First-principles data

With r2SCAN, we obtain for Hf3TiPt6Ni6 (Fmm2) a Hf–neighbour distance averaged over the 12 closest atoms of 2.724 angstrom.

With r2SCAN, we obtain for Co2PdRhSe6 (R3) a minimum Co–Se interatomic distance of 2.38 angstrom, a minimum Rh–Se interatomic distance of 2.46 angstrom and a minimum Pd–Se interatomic distance of 2.52 angstrom.

Calculations on the Li_Ca defect in Ca4Ta2O9 (P21/c) (site 4e at 0.38 0.02 0.07) with r2SCAN with HSE06 band edges (remark: further charges may be stable) yield a ZPL (e⁻ capture at q = 0) of 4.32 eV, a reorganization energy for electron capture by the q = 0 defect of 1.52 eV, an average vibrational quantum for electron capture by a centre of charge 0 of 55 meV, a S (Huang–Rhys, lower bound) for e⁻ capture at q = 0 of 27.9, a classical electron capture barrier for charge state 0 of 1.29 eV and a photoluminescence peak energy for radiative recombination of a conduction-band electron with the defect in charge state 0 of 2.80 eV.

With HISS, we obtain for cubic lanthanum dihydride a DOS near E_F (about ±0.4 eV) of 0.240 states/eV per atom.

With PBEsol, we obtain for La2RhPtP2 (P3m1) a DOS near E_F (about ±0.4 eV) of 0.467 states/eV per atom.

Calculations on double perovskite strontium yttrium tantalate (at 8 GPa) with HSE06+BSE yield a binding energy E_bind of the lowest momentum-direct exciton of 0.938 eV, a lowest optically allowed excitonic transition energy of 4.927 eV and an index of refraction n at a wavelength of 589 nm accounting for electron-hole attraction of 2.052.

With r2SCAN, we obtain for Zr2Cu3 (P4/nmm) a volume scaling exponent of the magnetic moment of 0.35 and an inverse volume compressibility of 129 GPa.

Calculations on Sn2SeS3 (Cm) with r2SCAN+rVV10 and r2SCAN yield an elastic constant C11 of 33.3 GPa, an elastic constant C12 of 15.8 GPa, an elastic constant C13 of 28.5 GPa, an elastic constant C22 of 128 GPa, an elastic constant C23 of 30.1 GPa and an elastic constant C33 of 88.6 GPa.

With HSE06, we obtain for the V_Sc× defect in ScPdIn5 (P4/mmm) (28-atom cell, from the pure elements) (remark: doubtful: it includes the strain energy of another functional's geometry) an E_f of 1.13 eV.

Calculations on C14H9ClN4O2 (P21) with r2SCAN+rVV10 yield a ⟨q_Bader⟩(C) of 0.11 e, a ⟨q_Bader⟩(H) of 0.10 e, a ⟨q_Bader⟩(O) of -0.48 e, a ⟨q_Bader⟩(N) of -0.31 e and a ⟨q_Bader⟩(Cl) of -0.24 e.

With r2SCAN, we obtain for Hf4SiN2 (Cmcm) an average interband contribution to Im(ε) in the 800–2500 nm range of 36.

With r2SCAN+D3(BJ), we obtain for VPtS3Se (P3m1) (no spin) a DOS near E_F (about ±0.4 eV) of 0.438 states/eV per atom and a ΔE with respect to the FM-initialized state of 244.1 meV per V atom.

Calculations on CuCl (110)/CuGaSe2 (110) with r2SCAN+rVV10 yield an ideal work of separation of 0.688 J m⁻², a minimum atom–atom distance between film and substrate of 2.31 angstrom and an interface dipole potential of -0.0841 eV.

Calculations on the 155Gd Mössbauer effect in Gd4Cu2O (I4/mmm) with r2SCAN yield a ⟨δ⟩ relative to the SmPd3 source of 0.27 mm/s.

With r2SCAN, we obtain for HfZr2Ir2PdAl3 (Amm2) an interband imaginary permittivity ε″ at 0.5 eV of 49, an interband imaginary permittivity ε″ at 0.75 eV of 21, an interband imaginary permittivity ε″ at 1 eV of 22, an interband imaginary permittivity ε″ at 1.25 eV of 27, an interband imaginary permittivity ε″ at 1.5 eV of 27 and an interband imaginary permittivity ε″ at 2 eV of 26.

With DD-RSH-CAM, we obtain for Br on Se's site in InSbSe (Cm) (site 2a at 0.89 0 0.22) a transition level (+1/-1) above E_v of 1.57 eV and a transition level (+1/-1) below E_c of 0.20 eV.